Computed values

Task: estimate the r2SCAN result for KBaB5O9 (space group P21/c).
Answer: gravimetric heat capacity at constant volume (298 K) 0.598 J/g·K

Task: estimate the r2SCAN result for CaCuO2 (space group Cmmm).
Answer: gravimetric heat capacity at constant volume (298 K) 0.609 J/g·K

Task: estimate the r2SCAN result for delafossite YCuO<sub>2</sub> (space group R-3m, #166).
Answer: gravimetric heat capacity at constant volume (298 K) 0.439 J/g·K

Q: What does r2SCAN+U give for olivine-type MgCoSiO<sub>4</sub>?
A: The gravimetric heat capacity at constant volume (298 K) is 0.687 J/g·K.

Task: estimate the r2SCAN+U result for CaCrB3O7 (space group Cmme).
Answer: gravimetric heat capacity at constant volume (298 K) 0.708 J/g·K

Q: What does r2SCAN+U+rVV10 give for Cs<sub>2</sub>CuMnCl<sub>6</sub> (space group P4/nmm, #129)?
A: The gravimetric heat capacity at constant volume (298 K) is 0.401 J/g·K.

Task: estimate the r2SCAN result for CsRb2PdF5 (space group P4/mbm).
Answer: gravimetric heat capacity at constant volume (298 K) 0.405 J/g·K

Q: What does r2SCAN give for Ga<sub>2</sub>S<sub>3</sub> (space group Imm2, #44)?
A: The gravimetric heat capacity at constant volume (298 K) is 0.469 J/g·K.